Within DFT-r2SCAN, Ba2Ag5Al4Ge (space group Amm2) is found to have a volume-normalized absorption cross section of a small nanosphere in water (400–700 nm) of 13 μm²/μm³ and a volume-normalized absorption cross section of a small nanosphere in water (700–1350 nm) of 4.6 μm²/μm³.

Within DFT-r2SCAN, AlMg2Sr (space group No. 63) is found to have a volume-normalized absorption cross section of a small nanosphere in water (400–700 nm) of 16 μm²/μm³ and a volume-normalized absorption cross section of a small nanosphere in water (700–1350 nm) of 3.7 μm²/μm³.

Ga3AcSr (space group No. 63) was studied in DFT-r2SCAN, where its volume-normalized absorption cross section of a small nanosphere in water (400–700 nm) equals 15 μm²/μm³ and its volume-normalized absorption cross section of a small nanosphere in water (700–1350 nm) equals 5.9 μm²/μm³.

Within DFT-r2SCAN, GaIrMg4 (space group No. 140) is found to have a volume-normalized absorption cross section of a small nanosphere in water (400–700 nm) of 23 μm²/μm³ and a volume-normalized absorption cross section of a small nanosphere in water (700–1350 nm) of 4.4 μm²/μm³.

Au3Ag (space group No. 194) was studied in DFT-r2SCAN, where its volume-normalized absorption cross section of a small nanosphere in water (400–700 nm) equals 32 μm²/μm³ and its volume-normalized absorption cross section of a small nanosphere in water (700–1350 nm) equals 1.0 μm²/μm³.

Within DFT-r2SCAN, ordered Mg0.8Zn0.2Pd (space group No. 123) is found to have a volume-normalized absorption cross section of a small nanosphere in water (400–700 nm) of 29 μm²/μm³ and a volume-normalized absorption cross section of a small nanosphere in water (700–1350 nm) of 4.0 μm²/μm³.

Within DFT-r2SCAN, Al2AgBa2 (space group No. 15) is found to have a volume-normalized absorption cross section of a small nanosphere in water (400–700 nm) of 19 μm²/μm³ and a volume-normalized absorption cross section of a small nanosphere in water (700–1350 nm) of 5.7 μm²/μm³.

InPd5Ca6 (space group No. 71) was studied in DFT-r2SCAN, where its volume-normalized absorption cross section of a small nanosphere in water (400–700 nm) equals 42 μm²/μm³ and its volume-normalized absorption cross section of a small nanosphere in water (700–1350 nm) equals 4.1 μm²/μm³.